With r²SCAN, we obtain for rhombohedral intermetallic Y₂Mn₅Co₁₂ in R-3m a volume of 13.5 Å^3/atom. With G₀W₀@r2SCAN, we obtain for K2Te3 in Pnma a minimum vertical gap from one-shot GW before the excitonic correction of 1.77 eV. Calculations on monoclinic intermetallic Ir₂Cu₂Ni in C2/m with PET-OMat-S (machine-learned potential) yield a volume of 13.0 Å^3/atom. Calculations on C6H16B10 in P-1 with r2SCAN+rVV10 yield an average C Bader charge of -0.44 e, an average H Bader charge of -0.35 e and an average B Bader charge of 0.83 e. Calculations on Be3Zn5S8 in P3m1 with r²SCAN (remark: doubtful) yield a lattice thermal conductivity at 300 K, averaged over x, y and z of 16.04 W/(m·K) and a c-axis phonon thermal conductivity κph at T = 300 K of 12.67 W/(m·K). With evGW0@r2SCAN, we obtain for tetragonal SrLiNaSiO₄ in I-4 ((001) plane strained biaxially by -3%, remaining dimensions unchanged) a calculated band gap of 8.01 eV. Calculations on C54 titanium disilicide (-1.2% uniaxial deformation along [100]) with HSEsol yield a lowest Γ-point phonon frequency excluding acoustic modes (imaginary reported as negative) of 202.4 cm^-1. With HSE, we obtain for Ca15OsO16 in Cmmm a calculated Eg^SOC of 2.89 eV.